DFT results

We ran r²SCAN on monoclinic NpSr2Rb3O6 (No. 12) and found that its hole mass along an axis tilted 13° from [101] is 17 m_0 and its hole mass along an axis tilted 9° from [10−1] is 19 m_0.

When monoclinic In4HgI2Br2 (No. 12) is calculated with r2SCAN+rVV10, the b-axis hole effective mass is 0.15 m_0, the hole effective mass at 2° from the c axis is 0.16 m_0 and the hole effective mass at 2 degrees from the direction perpendicular to the bc plane is 6.0 m_0.

When LiPdH2F8 (P-1) is calculated with r2SCAN+rVV10, the hole effective mass at 6° from the b axis is 4.0 m_0, the hole mass along an axis tilted 12° from [101] is 16 m_0 and the hole mass along an axis tilted 16° from [10−1] is 19 m_0.

We ran r²SCAN on triclinic CuCd2As2O8 (No. 2) and found that its hole effective mass at 6° from the a axis is 3.3 m_0 and its hole mass along an axis tilted 5° from [01−1] is 40 m_0.

We ran r2SCAN+rVV10 on monoclinic C12H9BrO (No. 9) and found that its hole effective mass at 5° from the a axis is 3.9 m_0, its hole effective mass at 5° from the normal to the ab plane is 17 m_0 and its b-axis hole effective mass is 32 m_0.

We ran r²SCAN on rhombohedral Al3NaCs2F12 (No. 166) and found that its ab-plane hole mass is 17 m_0 and its m_h* (∥ c) is 14 m_0.

We ran r²SCAN on SmYNCl3 (C2/m) and found that its b-axis hole effective mass is 0.78 m_0.

We ran r2SCAN+rVV10 on tetragonal Rb2AsCl5 (No. 107) and found that its ab-plane hole mass is 1.6 m_0.

When trigonal V2ZrRaO8 (No. 164) is calculated with r²SCAN, the ab-plane hole mass is 1.5 m_0.

We ran r2SCAN+rVV10 on Rb3InNp2S6 (C2/m) and found that its hole mass along the a-axis is 1.4 m_0, its b-axis hole effective mass is 1.4 m_0 and its hole effective mass perpendicular to the ab plane is 21 m_0.

We ran r²SCAN on rhombohedral lead titanate (No. 148) and found that its ab-plane hole mass is 0.57 m_0 and its m_h* (∥ c) is 0.78 m_0.

When orthorhombic TlNa3O2 (No. 62) is calculated with r²SCAN, the m_h* (∥ c) is 1.4 m_0, the b-axis hole effective mass is 3.3 m_0 and the hole mass along the a-axis is 36 m_0.

We ran r2SCAN+U on orthorhombic Mo3YBa4O12 (No. 71) and found that its hole mass along the a-axis is 2.0 m_0, its m_h* (∥ c) is 3.2 m_0 and its b-axis hole effective mass is 15 m_0.

We ran r²SCAN on monoclinic ZrAg2Sr2S5 (No. 12) and found that its b-axis hole effective mass is 0.37 m_0, its hole effective mass at 12° from the c axis is 0.64 m_0 and its hole effective mass at 12 degrees from the direction perpendicular to the bc plane is 2.3 m_0.

When rhombohedral NpRbS2 (No. 166) is calculated with r2SCAN+rVV10, the ab-plane hole mass is 0.77 m_0 and the m_h* (∥ c) is 6.0 m_0.

When monoclinic K2Cd(SeCN)4·2H2O (No. 15) is calculated with r2SCAN+rVV10, the m_h* (∥ c) is 2.5 m_0 and the b-axis hole effective mass is 8.1 m_0.